First-principles data

crystal	symmetry	system	method	remark	E_surf [J/m2]
NaCaP	P-62m	(10-11) surface	r²SCAN	may be polar	0.72
RbAgHfTe3	P21/m	(10-2) surface plane	r2SCAN+rVV10	-	0.40
RbNbS3	Cmc21	(110) surface plane	r²SCAN	-	0.11
Na3Ir4Ge4	I-43m	(411) surface	GGA-PBEsol	-	1.25